First-principles data

formula; symmetry; theory; result
Fr2TlYF6; Fm-3m; r2SCAN; energy offset between the first and second valence bands 2.02 eV
Co2Hf3Ni; #65; r2SCAN; "d(log moment)/d(log volume) 1.55; inverse volume compressibility 152 GPa"
cobalt disilicide (111)/copper monotelluride (001) stack; -; r²SCAN+rVV10; "work of separation per unit area 0.500 J/m2; shortest nearest-neighbour distance across the interface 2.65 angstrom; ΔΦ (CoSi2 relative to CuTe) 0.483 eV"
AuCuIn4; #123; r2SCAN; "density of states within about 0.2 eV of the Fermi energy 0.321 states/eV per atom; Drude plasma energy ħω_p averaged over directions 7.448 eV; ab-plane unscreened plasma frequency 7.492 eV; Drude ħω_p (c-axis component) 7.361 eV; ρ × λ (directional average) 11.18 10⁻¹⁶ Ω m²; ρλ figure of merit for basal-plane transport 11.13 10⁻¹⁶ Ω m²"